Formula; Space group; Functional; Remark; Result
Rh2Ni7; Fmmm, orthorhombic; HSE; "doubtful: the cell isn't fully relaxed; another spin order may be lower"; magnetic moment 8.64 μB per formula unit
U3Ir4Ge4; P-4m2; r²SCAN; -; magnetic moment 2.13 μB/formula unit
Gd3YO6; Ia-3, cubic; r²SCAN; -; net magnetic moment 0.00 μB per formula unit
NiGe7V8O32; Fmm2, orthorhombic; r²SCAN+U; -; total spin moment 0.00 μB/formula unit
Na2Ti2NbTe5; Pmm2, orthorhombic; r²SCAN; -; total spin moment per formula unit 0.00 μB
RuCo3Rh; R3m; GGA-PBEsol; another spin order may be lower; total magnetic moment 4.77 μB per formula unit
Mg3CdS4; P-43m; HSE; -; net magnetic moment 0.00 μB/formula unit
NbIr2B2; Cc, monoclinic; r²SCAN; -; net moment 0.00 μB/formula unit
Co2PtNiAl2; P4mm, tetragonal; HSEsol; "doubtful: the cell isn't fully relaxed; another spin order may be lower"; total spin moment per formula unit 2.45 μB
Fe3PtNi2; Cmmm, orthorhombic; GGA-PBEsol; another spin order may be lower; magnetic moment per formula unit 9.60 μB
Na3Cd2IrO6; C2/m, monoclinic; r²SCAN; -; total spin moment 0.00 μB per formula unit
Hf2Nb2Mn6GaAl; P3m1; r²SCAN; -; net moment 0.09 μB/formula unit
NaScS2; R-3m, rhombohedral; r²SCAN; -; net magnetic moment per f.u. 0.00 μ_B
Bi2Ge3Te6; R3m, rhombohedral; r²SCAN+rVV10; -; total spin moment per formula unit 0.00 μB
HfZrMn4; P63mc; GGA-PBEsol; other calculations of this phase find no net moment; magnetic moment 1.72 μB/formula unit
1T-Gd2CBr2; -; r²SCAN+rVV10; -; net magnetic moment per f.u. 14.0 μ_B
LaRhSi; P4/nmm, tetragonal; r²SCAN; -; net moment per formula unit 0.00 μB
Rh3Ni; Pm-3m; HSE; -; magnetic moment 3.06 μB/formula unit
VCdI4; C2/m; HSE12s; other calculations of this phase find no net moment; net moment 3.0 μB/formula unit
FeCoSn2; P21, monoclinic; LDA; another spin order may be lower; total magnetic moment 1.28 μB/formula unit
Ti4TaAl3; P4/mmm, tetragonal; r²SCAN; the magnetic order is undecided; net moment 0.00 μB/formula unit
NbZnAl2; P4/mmm; r²SCAN; -; net magnetic moment per f.u. 0.00 μ_B
EuCo2Ge2; I4/mmm, tetragonal; GGA-PBEsol; -; magnetic moment 6.88 μB per formula unit
NpPt15Al4; P4/mmm, tetragonal; GGA-PBEsol; the magnetic order is undecided; magnetic moment 0.00 μB/formula unit
AgGaI4; I-4; r²SCAN; -; total spin moment per formula unit 0.00 μB
lanthanum borate; Pmma, orthorhombic; r²SCAN; -; net magnetic moment 0.00 μB/formula unit
Pu4SO3F4; I-42m; GGA-PBEsol; another spin order may be lower; net magnetic moment 20.00 μB per formula unit
TiAg2Pt; P4/mmm; vdW-DF-C09; another spin order may be lower; magnetic moment 1.09 μB/formula unit
tungsten sulfoselenide; R3m, rhombohedral; HSE06+D3; -; net moment per formula unit 0.00 μB
Ti4Rh7Si6; Im-3m, cubic; r²SCAN; -; magnetic moment 0.00 μB per formula unit
CsIr2GaSi; I4mm, tetragonal; GGA-PBE; -; total spin moment 0.00 μB/formula unit
Mn3Sc2In6Al13O36; Cm, monoclinic; r²SCAN; -; magnetic moment 4.00 μB per formula unit